Simulation summary

formula & symmetry & method & remark & result \\
\hline
LaMgIn & P-62m & r²SCAN & metallic, and in good metals electrons carry most of the heat & K/G 1.42; longitudinal sound velocity v_L 4.22 km s⁻¹; shear-wave speed c_s 2.54 km s⁻¹; mean acoustic wave velocity 2.81 km s⁻¹; Debye temperature 273 K; minimal lattice thermal conductivity (k_min) 0.55 W/(m K) \\
LaY₅S₆ & C2/m & r²SCAN & - & C46 36.1 GPa \\